First-principles data

According to DFT-HSE06, HfIrBeGa (F-43m) has a magnetic moment of 0.00 μB per formula unit.
At the DFT-PBE level, Y₂RhAs (Cmcm) shows a magnetic moment of 0.00 μB per formula unit.
At the r²SCAN+rVV10 level, B2 HfCo (Pm3̄m) shows a magnetic moment of 0.97 μB per formula unit.
According to DFT-PBEsol, HgZnTe₂ (P4̄m2) has a magnetic moment of 0.00 μB per formula unit.
According to r²SCAN+rVV10, Rb₂Te₇ (R3̄) has a magnetic moment of 0.00 μB per formula unit.
At the DFT-r2SCAN level, ZrCu2Zn9 (I41/amd) shows a magnetic moment of 0.00 μB per formula unit.
At the DFT-HSE06 level, InFeCl₆ (P1̄) shows a magnetic moment of 0.00 μB per formula unit.
According to r²SCAN+rVV10, Ti₃Cu₂ (I4/mmm) has a magnetic moment of 0.00 μB per formula unit.
According to DFT-r2SCAN, TiCo4Ga (F-43m) has a magnetic moment of 5.96 μB per formula unit.
At the r²SCAN+rVV10 level, LiPuI4 (P2/m) shows a magnetic moment of 0.00 μB per formula unit.
At the DFT-r2SCAN level, LaMg₂Ru (Cmcm) shows a magnetic moment of 0.00 μB per formula unit.
At the r²SCAN+U level, NpV₂PoO₈ (Cm) shows a magnetic moment of 5.00 μB per formula unit.
According to DFT-r2SCAN, Nb₄CP₃ (P6₃/mmc) has a magnetic moment of 0.00 μB per formula unit.
At the HSEsol level, Ba₁₅CrSn₈Te₂₄ (P1) (remark: the magnetic order is undecided) shows a magnetic moment of 4.00 μB per formula unit.
At the DFT-r2SCAN level, Ca2Sc2O5 (P-3m1) shows a magnetic moment of 0.00 μB per formula unit.
At the r²SCAN+U level, MgV2O2(BO3) (Pbam) shows a magnetic moment of 0.00 μB per formula unit.
At the r²SCAN+U level, Cs4FeO3 (P-1) shows a magnetic moment of 0.00 μB per formula unit.
At the r²SCAN+rVV10 level, Rb₄BiBr₃ (P3₁21) shows a magnetic moment of 0.00 μB per formula unit.
According to r²SCAN+rVV10, Sr₈HgBi₅ (I4̄) has a magnetic moment of 1.00 μB per formula unit.
According to PBE+D3(BJ), V₂Se₃Te (P3m1) (remark: another spin order may be lower) has a magnetic moment of 1.36 μB per formula unit.
At the DFT-r2SCAN level, NiSi₅ (P3̄m1) shows a magnetic moment of 0.00 μB per formula unit.
According to DFT-r2SCAN, La₂Y₆Mg (Pnnm) has a magnetic moment of 0.00 μB per formula unit.
According to DFT-r2SCAN, NbFe₂Rh₃ (P4mm) (remark: the magnetic order is undecided) has a magnetic moment of 5.71 μB per formula unit.
At the DFT-r2SCAN level, V₄Ga₂N (I4₁/amd) shows a magnetic moment of 2.41 μB per formula unit.
According to r²SCAN+rVV10, Tm₂SnS₄ (Fd3̄m) (remark: 4f moments left out) has a magnetic moment of 0.00 μB per formula unit.
According to r²SCAN+rVV10, SrAsBr (P4/nmm) has a magnetic moment of 0.00 μB per formula unit.
At the r²SCAN+rVV10 level, MgCdGe (F4̄3m) shows a magnetic moment of 0.00 μB per formula unit.
At the r²SCAN+U level, CsUNbO₆ (P2₁/c) shows a magnetic moment of 0.00 μB per formula unit.
At the r²SCAN+rVV10 level, TiV₂SSe₅ (P3m1) (remark: another spin order may be lower) shows a magnetic moment of 2.11 μB per formula unit.
At the r²SCAN+U level, LiCuVO4 (Imma) shows a magnetic moment of 0.00 μB per formula unit.
At the DFT-r2SCAN level, LiAgGeO₂ (P2₁/c) shows a magnetic moment of 0.00 μB per formula unit.
At the DFT-r2SCAN level, antiferroelectric orthorhombic PbHfO₃ shows a magnetic moment of 0.00 μB per formula unit.